Simulation summary

We ran r2SCAN meta-GGA on trigonal Sc$_{2}$Ti$_{4}$O$_{9}$ (space group P$\bar{3}$c1) (remark: the magnetic order is undecided) and found that its magnetic moment per formula unit is 2.13 μB.

We ran r2SCAN meta-GGA on rhombohedral Li$_{4}$CeY$_{3}$S$_{8}$ (space group R$\bar{3}$m) and found that its net moment per formula unit is 1.00 μB.

When cubic Fe$_{9}$Ir$_{7}$ (space group Pm$\bar{3}$m) is calculated with DFT (PBE), the net moment per formula unit is 1.32 μB.

We ran HSEsol on orthorhombic Cs$_{2}$P$_{3}$ (space group Fmmm) and found that its magnetic moment per formula unit is 0.00 μB.

When RbMo2SbO8 (space group Cc, no. 9) is calculated with r2SCAN+rVV10, the total spin moment per formula unit is 0.00 μB.

When O1-cobalt dioxide is calculated with r2SCAN+U, the net moment is 0.00 μB/formula unit.

We ran r2SCAN meta-GGA on orthorhombic ScVNiB$_{6}$ (space group Pmma) and found that its M$_{tot}$ is 0.00 μB per formula unit.

When monoclinic Ba$_{2}$Al(PO$_{4}$)$_{2}$(OH) (space group P2$_{1}$/m) is calculated with r2SCAN meta-GGA, the total spin moment is 0.00 μB/formula unit.

When tetragonal YRh$_{2}$B$_{2}$C (space group I4/mmm) is calculated with r2SCAN meta-GGA, the magnetic moment is 0.00 μB per formula unit.

When Ba3ScFeO6 (space group R-3c) is calculated with r2SCAN meta-GGA, the magnetic moment is 0.00 μB per formula unit.

We ran r2SCAN meta-GGA on orthorhombic CoGeTe (space group Pbca) and found that its total magnetic moment per formula unit is 0.00 μB.

When L12 Mn$_{3}$Ir (space group Pm$\bar{3}$m) is calculated with revTPSS, the M$_{tot}$ is 1.5 μB per formula unit.

We ran r2SCAN+rVV10 on orthorhombic InBrCl$_{2}$ (space group Cccm) and found that its M$_{tot}$ is 0.00 μB per formula unit.

When cubic Y$_{3}$Ni$_{2}$ZnN (space group Fd$\bar{3}$m) is calculated with r2SCAN meta-GGA, the net magnetic moment is 0.00 μB per formula unit.

We ran r2SCAN+rVV10 on orthorhombic RbAuO$_{2}$ (space group Cmcm) and found that its magnetic moment per formula unit is 0.00 μB.

We ran HSE06 hybrid DFT on spinel magnesium orthosilicate and found that its net moment per formula unit is 0.00 μB.

When orthorhombic Lu$_{3}$Co$_{3}$Ga$_{8}$ (space group Immm) is calculated with DFT (PBE), the magnetic moment is 0.00 μB per formula unit.

When orthorhombic NbV$_{2}$Sn$_{6}$ (space group C222) is calculated with optB88-vdW (remark: another spin order may be lower), the magnetic moment is 1.62 μB per formula unit.

When cubic NaSr$_{3}$Ge$_{2}$Ta$_{2}$O$_{12}$ (space group Pn$\bar{3}$m) is calculated with r2SCAN meta-GGA (remark: the magnetic order is undecided), the total magnetic moment is 1.0 μB/formula unit.

We ran optB88-vdW on tetragonal SrVBi$_{2}$ (space group I4/mmm) (remark: another spin order may be lower) and found that its magnetic moment is 2.93 μB/formula unit.

When 1T-VSe2 (space group P-3m1) is calculated with rVV10, the magnetic moment per formula unit is 0.78 μB.

We ran r2SCAN meta-GGA on Cu2Al3AsSe4 (space group I-4m2) and found that its total spin moment per formula unit is 0.00 μB.

We ran HSE06 hybrid DFT on tetragonal CrMnTe$_{2}$ (space group P4/mmm) (remark: another spin order may be lower) and found that its total magnetic moment is 9.00 μB per formula unit.

When tetragonal Ni$_{3}$Zn (space group P4/mmm) is calculated with SCAN+rVV10 (remark: another spin order may be lower), the net moment is 1.59 μB/formula unit.

We ran r2SCAN meta-GGA on BaCaPt (space group Pnma) and found that its net magnetic moment is 0.00 μB/formula unit.

When epsilon-nickel nitride is calculated with revTPSS, the net magnetic moment per f.u. is 0.00 μB.

When Li4Si3O8 (space group I-4) is calculated with r2SCAN meta-GGA, the magnetic moment is 0.00 μB per formula unit.

We ran r2SCAN+rVV10 on cristobalite-like germanium diselenide (space group I$\bar{4}$2d) and found that its net magnetic moment is 0.00 μB/formula unit.

We ran r2SCAN meta-GGA on orthorhombic Bi$_{2}$InNbO$_{7}$ (space group Imma) and found that its magnetic moment is 0.00 μB per formula unit.

We ran r2SCAN meta-GGA on CoTaO4 (space group I41md) and found that its total magnetic moment is 0.00 μB/formula unit.

When MnZr3N5 (space group P2/m) is calculated with r2SCAN+rVV10, the total magnetic moment per formula unit is 0.00 μB.

We ran r2SCAN meta-GGA on lacroixite (NaAl(PO$_{4}$)F) and found that its total magnetic moment is 0.00 μB per formula unit.